Simulation summary

crystal	space group	theory	result
Fe<sub>2</sub>CoRbBr<sub>8</sub>	P1	r2SCAN+U+rVV10	electron effective mass along [1−10] 2.7 mₑ; electron effective mass along [110] 18 mₑ
Be<sub>2</sub>KF<sub>5</sub>	C2	r²SCAN	conduction-band effective mass at 4° from the c axis 0.61 mₑ; electron mass transverse to that direction 0.63 mₑ
Rb2UBr5F	Cm	r2SCAN+U	effective electron mass at 9° to the a direction 12 mₑ; electron effective mass at 9° from c* 16 mₑ; b-axis electron effective mass 26 mₑ
MnCu<sub>2</sub>O<sub>4</sub>	I4<sub>1</sub>/amd	r2SCAN+U	ab-plane effective electron mass 1.0 mₑ; electron mass parallel to the c-axis 21 mₑ
Cu<sub>2</sub>BiKS<sub>3</sub>	P-1	r²SCAN	electron effective mass at 12° from c* 0.78 mₑ; effective electron mass at 12° to the a direction 2.8 mₑ; electron effective mass at 3° from the b axis 19 mₑ
Ba<sub>3</sub>Na<sub>3</sub>AsP<sub>2</sub>	P-62m	r2SCAN+rVV10	ab-plane effective electron mass 0.67 mₑ; electron mass parallel to the c-axis 0.23 mₑ
MgCa<sub>2</sub>AsP	Cmc2<sub>1</sub>	r²SCAN	a-axis electron effective mass 0.18 mₑ; electron mass parallel to the c-axis 0.93 mₑ; b-axis electron effective mass 1.0 mₑ
Ag<sub>2</sub>TmGdO<sub>4</sub>	P-3m1	r²SCAN	ab-plane effective electron mass 0.87 mₑ; electron mass parallel to the c-axis 0.39 mₑ
BiCrO4	Cmcm	r2SCAN+U	a-axis electron effective mass 4.5 mₑ; b-axis electron effective mass 4.8 mₑ; electron mass parallel to the c-axis 5.8 mₑ
HoTbRb<sub>2</sub>O<sub>4</sub>	P2/m	r²SCAN	effective mass m<sub>n</sub>* for electrons 15° away from [10−1] 0.54 mₑ; b-axis electron effective mass 0.64 mₑ; effective mass m<sub>n</sub>* for electrons 8° away from [101] 0.68 mₑ
AlCd<sub>2</sub>NaSe<sub>4</sub>	I-42m	r2SCAN+rVV10	ab-plane effective electron mass 0.17 mₑ; electron mass parallel to the c-axis 0.19 mₑ
VMnF<sub>6</sub>	P-1	r2SCAN+U	effective electron mass at 19° to the a direction 3.8 mₑ; effective mass m<sub>n</sub>* for electrons 11° away from [10−1] 7.5 mₑ; electron effective mass at 4° from the normal to the ac plane 20 mₑ
AlAsSe4	C2/c	r2SCAN+rVV10	effective mass m<sub>n</sub>* for electrons 8° away from [10−1] 0.45 mₑ; effective mass m<sub>n</sub>* for electrons 8° away from [101] 0.91 mₑ; b-axis electron effective mass 1.2 mₑ
In<sub>6</sub>Ba<sub>4</sub>O<sub>13</sub>	Iba2	r²SCAN	electron mass parallel to the c-axis 0.28 mₑ; a-axis electron effective mass 0.30 mₑ; b-axis electron effective mass 0.30 mₑ
Ru<sub>4</sub>Sr<sub>11</sub>O<sub>24</sub>	I4<sub>1</sub>/a	r²SCAN	ab-plane effective electron mass 17 mₑ; electron mass parallel to the c-axis 12 mₑ
Sr4CoFeO8	Cmmm	r2SCAN+U	electron mass parallel to the c-axis 0.68 mₑ; a-axis electron effective mass 0.82 mₑ; b-axis electron effective mass 1.7 mₑ
NaCsS	P4/nmm	r2SCAN+rVV10	ab-plane effective electron mass 0.48 mₑ; electron mass parallel to the c-axis 3.4 mₑ
orpiment (arsenic trisulfide)	-	r2SCAN+rVV10	effective mass of electrons at an angle of 28° to the normal of the (100) plane 1.3 mₑ; b-axis electron effective mass 1.4 mₑ; conduction-band effective mass at 28° from the c axis 2.1 mₑ
Pu<sub>4</sub>PCl<sub>5</sub>	C2/m	r2SCAN+rVV10	b-axis electron effective mass 3.3 mₑ; effective mass m<sub>n</sub>* for electrons 4° away from [10−1] 18 mₑ
Cu<sub>2</sub>CeNa<sub>2</sub>Se<sub>4</sub>	C2/m	r²SCAN	b-axis electron effective mass 9.6 mₑ
RbGe<sub>3</sub>TaO<sub>9</sub>	P-6c2	r²SCAN	ab-plane effective electron mass 0.78 mₑ; electron mass parallel to the c-axis 0.40 mₑ
Bi6CrO12	R-3	r²SCAN	ab-plane effective electron mass 1.7 mₑ; electron mass parallel to the c-axis 1.2 mₑ
In<sub>2</sub>PbBr<sub>6</sub>	R3	r2SCAN+rVV10	ab-plane effective electron mass 1.2 mₑ; electron mass parallel to the c-axis 0.52 mₑ
PdAgSbSe<sub>3</sub>	P2<sub>1</sub>2<sub>1</sub>2<sub>1</sub>	r2SCAN+rVV10	b-axis electron effective mass 0.38 mₑ; a-axis electron effective mass 0.62 mₑ; electron mass parallel to the c-axis 0.64 mₑ
HgAsP	R3m	r2SCAN+rVV10	ab-plane effective electron mass 0.19 mₑ; electron mass parallel to the c-axis 0.27 mₑ
wadeite-type potassium tetrasilicate	-	r²SCAN	ab-plane effective electron mass 0.49 mₑ; electron mass parallel to the c-axis 0.45 mₑ
RuSbAs	Pmn21	r²SCAN	electron mass parallel to the c-axis 0.52 mₑ; a-axis electron effective mass 0.63 mₑ; b-axis electron effective mass 2.0 mₑ
ReTlLi<sub>2</sub>Cl<sub>8</sub>	P-1	r2SCAN+rVV10	conduction-band effective mass at 2° from the c axis 0.52 mₑ; effective mass m<sub>n</sub>* for electrons 18° away from [1−10] 7.2 mₑ
CaFrPS<sub>4</sub>	P2<sub>1</sub>/m	r2SCAN+rVV10	b-axis electron effective mass 0.54 mₑ; electron effective mass at 11° from c* 0.74 mₑ; effective electron mass at 11° to the a direction 1.1 mₑ
KCeF4	Pnma	r2SCAN+U	b-axis electron effective mass 29 mₑ
SmCN<sub>2</sub>Cl	P2<sub>1</sub>/m	r²SCAN	effective electron mass at 10° to the a direction 0.83 mₑ; b-axis electron effective mass 2.0 mₑ; electron effective mass at 10° from c* 2.3 mₑ
TlKSiF<sub>6</sub>	P312	r²SCAN	ab-plane effective electron mass 1.2 mₑ; electron mass parallel to the c-axis 0.52 mₑ